orthorhombic OsAs₂(010)/orthorhombic MgB₇(001) interface | r²SCAN+rVV10 | work of separation: 2.29 J/m² | shortest distance across: 2.00 Å | interface dipole: 0.31 eV
Al₂In₂NAsSb₂ (space group Fmm2, no. 42) | r2SCAN meta-GGA | computed band gap: 0.00 eV
cerussite (PbCO₃) | r2SCAN meta-GGA | mean phonon frequency (Pb): 68 cm-1 | mean phonon frequency (C): 980 cm-1 | mean phonon frequency (O): 461 cm-1
Ge₂SeS (space group Pmc2₁, no. 26) | r2SCAN meta-GGA | volume: 23.4 Å³ per atom
KTlCu₂Cl₄ (potassium thallium copper chloride) (space group I222, no. 23) | PET-OMat-S (machine-learned potential) (remark: without LO-TO splitting) | highest zone-center phonon frequency: 377 cm⁻¹
SrCaRhGa (space group R3m) | r²SCAN+rVV10 | reflectance (450 nm): 52 % | reflectance (550 nm): 51 % | reflectance (633 nm): 50 % | reflectance (650 nm): 49 %
Cd2SnO4 (space group Pbam) | r²SCAN with spin–orbit coupling (remark: The undoped crystal's own electrons and holes change the coefficient by 10 μV/K or more up to 10¹⁸ per cm³ at 900 K, and the second set's often at heavier doping and lower temperature too. Those values hang on the gap, and on giving electrons and holes the same relaxation time. r2SCAN usually makes a gap too narrow. HSE06 gives these bands a gap of 2.05 eV) | undoped conductivity over relaxation time (900 K): 0.017 ×10¹⁸ per Ω m s
cubic Sc₂O₃ (space group Ia3̄, no. 206), using the r²SCAN-relaxed structure | QSGW with the vertex | computed band gap: 7.74 eV [experiment: band gap 6.0 eV (cubic)]
ZrSe3 (space group Cmcm) | r²SCAN with spin–orbit coupling (remark: The undoped crystal's own electrons and holes change the coefficient by 10 μV/K or more up to 10¹⁹ per cm³ at 600 K and up to 10²⁰ at 900 K, and the second set's often at heavier doping and lower temperature too. Those values, of which some even have their sign reversed, hang on the gap, and on giving electrons and holes the same relaxation time. r2SCAN usually makes a gap too narrow) | undoped Seebeck coefficient with scattering by density of states (300 K): -378 μV/K | undoped Seebeck coefficient with scattering by density of states (600 K): -264 μV/K | undoped Seebeck coefficient with scattering by density of states (900 K): -231 μV/K
NaLaSiO4 (space group Pnma) | r2SCAN meta-GGA | formation energy: -3.16 eV per atom
BaAu₂SnS₄ (barium gold tin sulfide) (space group C222₁, no. 20), potassium incorporated on the barium sublattice | r²SCAN+rVV10 with HSE06 band edges | transition level above valence band (0/-1): 0.05 eV | transition level below conduction band (0/-1): 1.43 eV
intermetallic Sr₂Zn₆Sn₃ (space group P6̄2m, no. 189) | r2SCAN meta-GGA | mean Bader basin volume (Sr): 20.2 Å³ | mean Bader basin volume (Zn): 19.7 Å³ | mean Bader basin volume (Sn): 31.5 Å³
LiMn(HPO₄)₂ (space group P2₁2₁2, no. 18) | r²SCAN with spin–orbit coupling | orbital moments (spins along b, Mn): -0.025 μB
Mn₂NiZnN (manganese nickel zinc nitride) (space group P4/mmm, no. 123) | r2SCAN meta-GGA | plasma frequency: 2.69 eV | rms Fermi velocity: 2.62 ×10⁵ m/s | resistivity times mean free path: 20.2 ×10⁻¹⁶ Ω m² | lowest plasma frequency: 2.16 eV | highest plasma frequency: 3.50 eV | resistivity times mean free path along best axis: 12.7 ×10⁻¹⁶ Ω m²
Mg₂GaSbN₄ (space group Pmn2₁, no. 31), start: r²SCAN | GW (G0W0@r²SCAN) | computed band gap: 3.07 eV
Fe2CoNiN (space group P4/mmm) | r2SCAN meta-GGA | states at the Fermi level per eV per atom of its element (Fe 3d): 0.60 | states at the Fermi level per eV per atom of its element (Co 3d): 0.61 | states at the Fermi level per eV per atom of its element (Ni 3d): 0.39 | states at the Fermi level per eV per atom of its element (N 2p): 0.17
Ag₈Ge (silver germanide) (space group I4/mmm, no. 139), fixed Pd₈Ge cell | r2SCAN meta-GGA | computed band gap: 0.00 eV
La6RuIrAu2 (space group P21/c) | r2SCAN meta-GGA | resistivity times mean free path along worst axis: 36.5 ×10⁻¹⁶ Ω m²
CdZnS₂ (cadmium zinc sulfide) (space group Pmc2₁, no. 26) | r2SCAN meta-GGA | largest Pockels coefficient: 2.70 pm/V | largest n3r: 34.9 pm/V | largest n3r over the permittivity along the field: 3.82 pm/V
KMgRuCl6 (space group P312) | r²SCAN+rVV10 | hole mass (in the ab plane): 31 m_e | hole mass (along c): 36 m_e
beta-Ca2SiO4 (space group P21/c), electrons | r²SCAN with spin–orbit coupling | Seebeck coefficient at 900 K (doping 1e+18 per cm³): -552 μV/K | Seebeck coefficient at 900 K (doping 1e+19 per cm³): -355 μV/K | Seebeck coefficient at 900 K (doping 1e+20 per cm³): -170 μV/K | Seebeck coefficient at 900 K (doping 1e+21 per cm³): -39 μV/K
intermetallic Sc₄Pt₂Sn (space group P6₃/mmc, no. 194) | r2SCAN meta-GGA | states at the Fermi level: 0.39 per eV per atom
intermetallic AuZnBi (space group R3̄m, no. 166) | r²SCAN+rVV10 | interband ε2 (0.5 eV): 93 | interband ε2 (0.75 eV): 46 | interband ε2 (1 eV): 33 | interband ε2 (1.25 eV): 33 | interband ε2 (1.5 eV): 18 | interband ε2 (2 eV): 18
Si₂ON₂ (space group Cmc2₁, no. 36), copper incorporated on the silicon sublattice | r²SCAN with HSE06 band edges | zero phonon line (electron capture at charge -1): 3.48 eV | relaxation energy (electron capture at charge -1): 0.66 eV | mean phonon energy (electron capture at charge -1): 105 meV | lower bound on the Huang Rhys factor (electron capture at charge -1): 6.3 | classical barrier to nonradiative capture (electron capture at charge -1): 3.00 eV | emission peak if radiative (electron capture at charge -1): 2.82 eV
Pd₄SnAs (palladium tin arsenide) (space group Pnma, no. 62) | r2SCAN meta-GGA | states at Fermi level with spin-orbit coupling: 0.28 per eV per atom
AgAuCl₄ (silver gold chloride) (space group C2/c, no. 15), electrons | r²SCAN with spin–orbit coupling (remark: The undoped crystal's own electrons and holes change the coefficient by 10 μV/K or more up to 10¹⁸ per cm³ at 600 K and up to 10¹⁹ at 900 K, and the second set's often at heavier doping and lower temperature too. Those values hang on the gap, and on giving electrons and holes the same relaxation time. r2SCAN usually makes a gap too narrow. HSE06 gives these bands a gap of 1.83 eV) | Seebeck coefficient at 600 K (doping 1e+18 per cm³): -606 μV/K | Seebeck coefficient at 600 K (doping 1e+19 per cm³): -428 μV/K | Seebeck coefficient at 600 K (doping 1e+20 per cm³): -236 μV/K | Seebeck coefficient at 600 K (doping 1e+21 per cm³): -77 μV/K
Ba₃U₂O₇ (barium uranium oxide) (space group C2, no. 5) | r²SCAN+U | electron mass (along b): 0.88 m_e | electron mass (at 5° from the normal to the ab plane): 0.90 m_e | electron mass (at 5° from a): 1.8 m_e
HfFeSi (hafnium iron silicide) (space group P4/nmm, no. 129) | HISS | computed band gap: 0.00 eV
BaRh₂Si₉ (barium rhodium silicide) (space group C2/c, no. 15), germanium incorporated on the silicon sublattice, at (0, 0.75, 0.25), Wyckoff 4e, for the growth condition that minimizes the defect's E_f | r²SCAN with HSE06 band edges | formation energy with Fermi level in mid gap: 0.31 eV
La4Sb3Te (space group I4/mmm) | r²SCAN+rVV10 | mean Bader charge (La): 1.58 e | mean Bader charge (Sb): -1.65 e | mean Bader charge (Te): -1.36 e
Na₂Li₂NiF₆ (sodium lithium nickel fluoride) (space group P3̄1m, no. 162) | r²SCAN+U | mean Bader charge (Na): 0.90 e | mean Bader charge (Li): 0.91 e | mean Bader charge (Ni): 1.48 e | mean Bader charge (F): -0.85 e
TaSe₃ (tantalum selenide) (space group P2₁/m, no. 11), (201̄) surface plane | r²SCAN+rVV10 | surface energy: 0.28 J/m²